Li2Sn(OH)6·2H2O (space group P21/c)
functional: r2SCAN+rVV10
conduction-band mass along the layers: 0.53 mₑ
electron effective mass for density of states calculations: 0.51 mₑ
Nc at 300 K: 9.2e+18 cm⁻³
energy separation to the next conduction band: 1.23 eV
effective mass of a hole (m*h): 14 mₑ
in-plane hole effective mass m*h,∥: 11 mₑ